First-principles data

Crystal; Space group; Method; Result
BiSb3Te6; No. 8; rev-vdW-DF2; cell volume (Z = 2) 663.9 Å³
Mg6As; No. 25; r²SCAN; "cell volume V 1769 Å³; number of atoms in the cell 77"
MnNi2Ge2; No. 63; PBE; "cell volume V (Z = 4) 284.5 Å³; volume per atom 14.22 Å³"
IrCoGe; No. 194; MACE-MPA-0 (machine-learned potential); unit cell volume (6 atoms) 78.57 Å³
ordered HfS1.5Se0.5; No. 44; r2SCAN+D3(BJ); "volume of the conventional unit cell 548.4 Å³; number of atoms in the cell 24; volume per atom 22.85 Å³"
Ba2As; Fm-3m; PBEsol; "conventional cell volume 460.3 Å³; number of atoms in the cell 12"
Ti4GaC2Se; P-6m2; r2SCAN-L; "unit cell volume 109.0 Å³; number of formula units Z 1"
Ni2CoIn3; No. 65; r²SCAN; "unit-cell volume (12 atoms) 203.5 Å³; volume per atom 16.96 Å³"
full-Heusler MnRh2Sb; No. 225; HSE06; unit cell volume (Z = 4) 248.7 Å³
skutterudite YOs4P12; -; PBEsol; volume of the unit cell (34 atoms) 520.9 Å³
Si7C9; No. 156; r2SCAN+rVV10; "unit cell volume 155.7 Å³; number of atoms in the cell 16; volume per atom 9.730 Å³"
rock-salt GeSe; Fm-3m; vdW-DF2; unit-cell volume (Z = 4) 212.1 Å³
CoNiO4; No. 10; PBE+D3(BJ); "conventional cell volume 60.17 Å³; number of formula units Z 1"
Li5Cu(PO4)2; No. 11; r2SCAN+U; "conventional cell volume 321.0 Å³; number of atoms in the cell 32"
La4PtN2; No. 63; r²SCAN; "unit cell volume (28 atoms) 640.4 Å³; volume per atom 22.87 Å³"
Cu2Fe2Co2Sn3Ge; Pmm2; PET-OMat-S (machine-learned potential); "volume of the unit cell 150.8 Å³; number of formula units Z 1; volume per atom 15.08 Å³"
Mn5Ge2Si; No. 63; r²SCAN; cell volume (32 atoms) 431.7 Å³
Ge2Bi2Te5; No. 8; PBE; "unit cell volume 613.0 Å³; number of formula units Z 2"
BiSb3S4Te2; No. 8; r2SCAN+D3(BJ); "unit-cell volume 550.4 Å³; number of atoms in the cell 20; volume per atom 27.52 Å³"
Al2GaS3; No. 12; HSE06+D3; "unit cell volume 539.3 Å³; number of formula units Z 4"
Ga2Al2Sb3P; Pm; SevenNet-0 (machine-learned potential); cell volume V (16 atoms) 439.6 Å³
CdZn2O3; No. 8; RPBE; unit cell volume (24 atoms) 345.7 Å³
Mn2Ir3Al2; No. 139; r²SCAN; "unit cell volume 192.1 Å³; number of formula units Z 2"
Na7LiS4; P-43m; PET-OMAD-S (machine-learned potential); "volume of the unit cell (12 atoms) 264.6 Å³; volume per atom 22.05 Å³"